Calculated properties

r2SCAN predicts that CaB₂C₁₄ in Fmm2 has a formation energy of -0.09 eV/atom. r2SCAN predicts that Sc₄ZrAg in P4/mmm has a formation energy of -0.04 eV/atom. HSE06 predicts that NbTi2Te6 in C2/m (remark: doubtful: it includes the strain energy of another functional's geometry) has a formation energy of -0.70 eV/atom. WC gives Ta₅VPt₂ in P-4m2 (ferromagnetically ordered) (remark: doubtful: it includes the strain energy of another functional's geometry) a formation energy of -0.39 eV/atom. r2SCAN+rVV10 predicts that Ga₃SbBr₆ in P2₁ has a formation energy of -0.74 eV/atom. r2SCAN+rVV10 gives PoSe₂ in C2/m a formation energy of -0.07 eV/atom. r2SCAN predicts that a disordered solid solution of Cr₀.₅Nb₀.₅B₂ in P6/mmm has a formation energy of -0.53 eV/atom. r2SCAN predicts that Rb₂YH₅ in I4mm (remark: doubtful: it relaxed to a cell whose proportions differ from the given one's by over 8%) has a formation energy of -0.21 eV/atom. SCAN+rVV10 predicts that TaMoSi₃C₅ in R3m (remark: doubtful: it includes the strain energy of another functional's geometry) has a formation energy of 0.08 eV/atom. r2SCAN predicts that Mg₂TiRh₂ in Cmmm has a formation energy of -0.62 eV/atom. r2SCAN predicts that Hf₁₁Ni₄Zn₉ in Cmmm has a formation energy of -0.34 eV/atom. HSE06 predicts that Cu₂ZnSiTe₂S₂ in C2 has a formation energy of -0.47 eV/atom. HSE06 predicts that PdPb₂ in I4/mcm has a formation energy of -0.31 eV/atom. r2SCAN+U predicts that Bi₂Sn₃Te₆ in R-3m has a formation energy of -0.27 eV/atom. r2SCAN gives ScCu₂Zn₅ in Immm a formation energy of -0.18 eV/atom. vdW-DF3-opt1 gives Ga₃AlPAs₃ in Pmm2 (remark: doubtful: it includes the strain energy of another functional's geometry) a formation energy of -0.40 eV/atom.